{"formula": "diaspore (aluminium oxyhydroxide)", "measured": "formation enthalpy = -2000 kJ/mol for Al2O3(H2O) (diaspore, 298 K)", "xc": "the RPA on formation and cohesion (on r2SCAN's orbitals)", "cohesive energy by the RPA [eV per atom]": 5.16, "formation energy by the RPA [eV per atom]": -2.55}